NiAs-type BaO [P63/mmc] by DFT-PBEsol (remark: doubtful: two programs disagree under PBEsol) => mean linear thermal expansivity at 300 K 15.65 ppm/°C; vs measured: BaO (cubic, Fm-3m): linear thermal expansion coefficient 17.8 10⁻⁶/K
Mg2Cd3Se5 [I-4m2] by DFT-PBEsol (remark: doubtful: two programs disagree under PBEsol) => mean linear thermal expansivity at 300 K 2.804 ppm/°C